| Crystal | Space group | Theory | Reflectance (450 nm) [%] | Reflectance (550 nm) [%] | Reflectance (633 nm) [%] | Reflectance (650 nm) [%] |
|---|---|---|---|---|---|---|
| YNiP | No. 194 | r2SCAN | 33 | 37 | 48 | 50 |
| Y2IrPdGa4 | Amm2 | r2SCAN | 43 | 50 | 51 | 51 |
| SrRh2Sn2 | I4/mmm | r2SCAN | 46 | 44 | 47 | 48 |
| PrOs4B4 | No. 86 | r2SCAN | 47 | 49 | 49 | 48 |
| La3SbTe2 | No. 164 | r²SCAN+rVV10 | 28 | 25 | 24 | 23 |
| BaCuF6 | No. 166 | r2SCAN | 22 | 17 | 9 | 9 |
| YbMnSi | Pnma | r2SCAN | 49 | 46 | 50 | 50 |
| RuBiAs | No. 14 | r2SCAN | 49 | 48 | 49 | 49 |